Calculated properties

Sc2SmNa3Te6 (C2/m)
functional: r2SCAN+rVV10
hole effective mass along [100]: 0.32 m_0
hole effective mass along the b axis: 0.34 m_0
out-of-plane hole effective mass (⊥ ab): 2.8 m_0